| Crystal | Space group | Method | Result |
|---|---|---|---|
| NaBiSeS | I41md | LDA | volume of the conventional unit cell (16 atoms) 378.2 Å³ |
| monoclinic LaBiOS2 | - | r²SCAN | unit cell volume (10 atoms) 233.6 Å³ |
| PF4I | P4/nmm | PBE | volume of the conventional unit cell (12 atoms) 268.3 Å³ |
| barium tantalum oxynitride | P4/mmm | r²SCAN | unit cell volume 69.00 Å³; number of atoms in the cell 5 |
| Ge2ZrTiO6 | Fm-3m | PBE | volume of the conventional unit cell (40 atoms) 513.6 Å³ |
| HfZr4PtS12 | C2/m | PET-OMat-S+D3(BJ) (machine-learned potential) | unit-cell volume (36 atoms) 765.9 Å³ |
| SbTe2Se6 | C2/m | r2SCAN+rVV10 | unit cell volume (Z = 2) 493.7 Å³ |
| YZrN2 | P4/mmm | vdW-DF-cx | volume of the unit cell 52.11 Å³; number of atoms in the cell 4 |
| K3TaO8 | I-42m | r²SCAN | cell volume 360.4 Å³; number of formula units Z 2; volume per atom 15.02 Å³ |
| LuGaH4F2 | I4/mmm | SevenNet-0 (machine-learned potential) | cell volume 232.4 Å³; number of formula units Z 2 |
| magnesium metavanadate | P-3 | r2SCANh | volume of the unit cell 92.25 Å³; number of formula units Z 1; volume per atom 10.25 Å³ |
| SrCu2O2 | I41/amd | vdW-DF2 | volume of the conventional unit cell 323.1 Å³; number of atoms in the cell 20 |